Simulation summary

- ZrTi2Ni6 (P-1): DFT-r2SCAN color coordinate L* 77, redness (a*) 0.00, color parameter b* -8, chroma in the CIE L*a*b* colour space 8
- K2UO2F4 (#12): DFT-r2SCAN E_form -3.3 eV/atom
- In2AlN3 (#164), (11-20) face, d_slab = 9.4 Å: PET-OMat-S (machine-learned potential) surface energy per unit area 1.4 J m⁻²
- Y2C3 (I-43d): DFT-r2SCAN ratio of absorption cross-section to particle volume for a small sphere suspended in water at wavelengths of 400 to 700 nm 37 μm²/μm³, ratio of absorption cross-section to particle volume for a small sphere suspended in water at wavelengths of 700 to 1350 nm 4.9 μm²/μm³
- orthorhombic perovskite strontium zirconate (#62), Sr-site La (LaSr): DFT-HSE06 (remark: further charges may be stable) (1+/0) charge transition level above the VBM 5.31 eV, (1+/0) charge transition level below the CBM 0.00 eV
- NbAs(103)/HfTe3(001) junction: r2SCAN+rVV10 work of interfacial separation 0.59 J m⁻², minimum interfacial distance 2.80 Å, work function of NbAs minus that of HfTe3 -0.20 eV
- BiCrO4F (C2/m): DFT-HSE06 computed direct band gap 3.60 eV, computed E_g^SOC 3.27 eV, computed E_g^dir (with SOC) 3.49 eV
- Cs2PtC2 (P-3m1): DFT-HSE06 computed direct band gap 2.00 eV, computed E_g^SOC 1.53 eV, computed E_g^dir (with SOC) 1.58 eV
- AgNiO(AsO4) (#2): r2SCAN+U density of states effective mass for electrons 5.6 mₑ, effective density of states at the conduction band edge at 300 K 3.3e+20 per cm³, energy separation to the next conduction band of the same spin 0.00 eV, effective mass (holes) 4.1 mₑ, m_dh* 5.7 mₑ, effective density of states at the valence band edge at 300 K 3.4e+20 per cm³
- AlTeBr (#14): r2SCAN+rVV10 effective mass of electrons in the layer plane 0.93 mₑ, density of states effective mass for electrons 2.8 mₑ, effective density of states at the conduction band edge at 300 K 1.2e+20 per cm³, energy separation between the two lowest conduction bands 0.00 eV, effective mass (holes) 1.2 mₑ, in-plane hole effective mass 1.3 mₑ
- Sr2Pd3AgSb4 (#115): DFT-r2SCAN elastic modulus c11 105 GPa, elastic modulus c12 52.8 GPa, elastic modulus c13 66.6 GPa, elastic modulus c33 113 GPa, elastic modulus c44 22.3 GPa, elastic modulus c66 22.4 GPa
- HfTiV4Mo2N4 (#25), periodic 1/1 multilayer: DFT-PBEsol volume 11 A^3/atom
- SrCuAtO6 (#149): r2SCAN+U number of electrons in occupied 3d states per Cu atom 8.9, occupied Cu 3d band center relative to the valence band maximum -4.42 eV, number of electrons in occupied 6p states per At atom 1.5, occupied At 6p band center relative to the valence band maximum -5.21 eV, number of electrons in occupied 2p states per O atom 5.0, occupied O 2p band center relative to the valence band maximum -2.02 eV
- LaAuOSe (Cmme): DFT-r2SCAN per-axis rms displacement of La atoms from equilibrium at 298 K 0.079 Å, per-axis rms displacement of Au atoms from equilibrium at 298 K 0.116 Å, per-axis rms displacement of O atoms from equilibrium at 298 K 0.088 Å, per-axis rms displacement of Se atoms from equilibrium at 298 K 0.100 Å
- pseudobrookite-type iron dititanate: r2SCAN+U linear strain along a (%) per 1% increase in volume 0.25, percent change in lattice parameter b per 1% change in volume 0.34, axial strain ε_c (%) at a volume strain of 1% 0.41
- MgZnS2 (Pna21): DFT-r2SCAN constant-volume specific heat (Cv, 298 K) 0.577 J/(g K)
- Ba2Ni7F18 (#2): r2SCAN+U average on-site harmonic force constant for barium 84 N/m, average on-site harmonic force constant for nickel 243 N/m, average on-site harmonic force constant for fluorine 117 N/m
- HgCu4 (I4/m): PET-OMAD-S (machine-learned potential) single-crystal elastic constant C44 61.38 GPa, Poisson's ratio (Voigt–Reuss–Hill average) 0.385, longitudinal sound velocity v_l (polycrystalline) 3.995 km/s, aggregate shear-wave velocity V_S 1.730 km/s, θ_D^el 247.2 K
- CdAlSbS (#160), electron transport: HSE06 + spin-orbit coupling S at carrier concentration 1e+18 cm⁻³ and T = 300 K -276 μV K⁻¹, S at carrier concentration 1e+19 cm⁻³ and T = 300 K -109 μV K⁻¹, S at carrier concentration 1e+20 cm⁻³ and T = 300 K -30 μV K⁻¹
- C6H4Se4 (#14): r2SCAN+D3(BJ) volume 15 A^3/atom
- BaIr4Ge6 (I-42m): DFT-r2SCAN avg. Bader vol. (Ba) 21.9 Å^3, avg. Bader vol. (Ir) 20.4 Å^3, avg. Bader vol. (Ge) 16.8 Å^3
- MgZnTe2 (P-4m2), holes: HSE06 + spin-orbit coupling highest power factor normalised by the relaxation time at 300 K 6.8 ×10¹⁰ W/(m K² s), highest power factor normalised by the relaxation time at 600 K 19 ×10¹⁰ W/(m K² s), highest power factor normalised by the relaxation time at 900 K 36 ×10¹⁰ W/(m K² s)
- BiInIrO6 (#163), absolute temperature 300 K: DFT-r2SCAN phonon frequency below which 50% of the heat is carried 49 cm⁻¹, phonon frequency below which 90% of the heat is carried 286 cm⁻¹
- Ca2AgIrO6 (P1): DFT-r2SCAN band-gap shift per unit pressure 13.0 meV/GPa, computed change in band gap per unit volumetric strain -1.16 eV, computed logarithmic volume derivative of the minimum direct bandgap -1.48 eV, slope of ln(magnetic moment) vs. ln(volume) 0.32, bulk modulus 89.4 GPa